Task: estimate the r2SCAN result for YRhPdZn in F-43m.
Answer: imaginary part of the interband dielectric function at 3 eV 9.4 and imaginary part of the interband dielectric function at 5 eV 6.3

Task: estimate the r2SCAN result for Ta3RuN in Cmcm.
Answer: imaginary part of the interband dielectric function at 0.5 eV 90, imaginary part of the interband dielectric function at 0.75 eV 46, imaginary part of the interband dielectric function at 1 eV 34, imaginary part of the interband dielectric function at 1.25 eV 33, imaginary part of the interband dielectric function at 1.5 eV 33 and imaginary part of the interband dielectric function at 2 eV 26

Q: What does r2SCAN give for Ca3Hf2TiAs6 in C2/m?
A: The imaginary part of the interband dielectric function at 3 eV is 10 and the imaginary part of the interband dielectric function at 5 eV is 11.

Q: What does r2SCAN give for RhIrIn4 in P4/mmm?
A: The imaginary part of the interband dielectric function at 0.5 eV is 9.6, the imaginary part of the interband dielectric function at 0.75 eV is 7.3, the imaginary part of the interband dielectric function at 1 eV is 8.0, the imaginary part of the interband dielectric function at 1.25 eV is 6.4, the imaginary part of the interband dielectric function at 1.5 eV is 5.7 and the imaginary part of the interband dielectric function at 2 eV is 5.5.